DFT results

* monoclinic C10H10Br2O2 (Cc, no. 9): r2SCAN+rVV10 stiffness coefficient c46 -2.5 GPa
* orthorhombic Cd3Hg3SeTe5 (Pmm2, no. 25): PBEsol shear modulus (VRH average) 13.69 GPa, Young's modulus (Voigt–Reuss–Hill average) 37.13 GPa, ν_H 0.356, aggregate compressional wave velocity V_P 2.984 km/s, transverse elastic wave velocity in the polycrystal 1.411 km/s, θ_D from the mean sound velocity 146.9 K
* Li9NS3 (Pm-3m), Pb substituting for Li (8-fold site), 1 in 36: r2SCAN+rVV10 (remark: doubtful: the moment doesn't fit the electron count, so bands are partly filled on this k-mesh) computed largest energy gap near the Fermi level 1.632 eV, computed occupied-unoccupied gap 0.000 eV
* tetragonal ZrNi2Ge3 (zirconium nickel germanide) (I4/mmm, no. 139): PET-OMat-S (machine-learned potential) volume per atom 15.7 Å3/atom
* Y3Fe2Al3O12 garnet: r2SCAN+U rms atomic displacement of yttrium per Cartesian direction at 298 K 0.063 angstrom, rms atomic displacement of iron per Cartesian direction at 298 K 0.061 angstrom, rms atomic displacement of aluminum per Cartesian direction at 298 K 0.060 angstrom, rms atomic displacement of oxygen per Cartesian direction at 298 K 0.070 angstrom
* rhombohedral NaLi2CrF6 (sodium lithium chromium fluoride) (R3, no. 146): r2SCAN with spin–orbit coupling Cr orbital moment for magnetization along the c axis -0.026 μ_B, Cr orbital moment for magnetization along the a axis -0.026 μ_B
* hexagonal Ba2Zn2Bi2O (barium zinc bismuth oxide) (P63/mmc, no. 194), at 300 kelvin: r2SCAN+rVV10 wavenumber below which vibrational modes carry 50% of the heat current 41 cm^-1, wavenumber below which vibrational modes carry 90% of the heat current 82 cm^-1
* trigonal InAl3P2Sb2 (11-20) surface (P3m1, no. 156), film thickness 8.3 Å: r2SCAN surface ionization potential (IP) 5.32 eV
* FeRu2P3 (Pnma), double counting: fixed, bands: r2scan, kelvin: 600: r2SCAN+DMFT at 600 K with a fixed double counting percentage of magnetic-ion-derived states at the poorer edge of the DMFT gap E_g, reported as 0 if E_g is zero or set by a wide band 0.00 %
* monoclinic ytterbium(III) bromide (C2/m, no. 12): r2SCAN+rVV10 energy above the ground-state hull 0.0 meV per atom, cohesive energy (E_coh) 3.54 eV per atom, ρ 5.22 g cm⁻³, ΔE_f with SOC -1.886 eV per atom; vs experiment: YbBr3 (FeCl3 type, R-3): density 5.1 g/cm³; YbBr3 (R-3): formation enthalpy -775 kJ/mol (298 K)
* tetragonal Ca5PdPt4 intermetallic (P4/mmm, no. 123): r2SCAN real dielectric function ε_1(633 nm) -16, ε″(633 nm) 13
* tetragonal Bi2Cu2O2TeSe (P4mm, no. 99), free holes: HSE06 with spin–orbit coupling thermoelectric power at 300 K and a carrier density of 1e+18 cm⁻³ 556 μV K⁻¹, thermoelectric power at 300 K and a carrier density of 1e+19 cm⁻³ 420 μV K⁻¹, thermoelectric power at 300 K and a carrier density of 1e+20 cm⁻³ 222 μV K⁻¹, thermoelectric power at 300 K and a carrier density of 1e+21 cm⁻³ 54 μV K⁻¹